ScCo [Pm-3m], double counting: fixed, bands: pbesol, kelvin: 600 by PBEsol+DMFT at 600 K with a fixed double counting, paramagnetic -> DMFT gap in the paramagnetic phase 0.0 eV, correlation-induced mass enhancement calculated with DMFT 1.41, Sommerfeld parameter γ per f.u. in dynamical mean-field theory (DMFT) 3.1 mJ/(mol K²), largest long-time local moment (z component, paramagnetic DMFT) 0.19 μB, largest instantaneous local magnetic moment along one axis from DMFT 1.41 μB; vs observed: ScCo (CsCl type, Pm-3m): band gap 0 eV (a metal, no gap), Sommerfeld coefficient 2.96 mJ/(mol K²)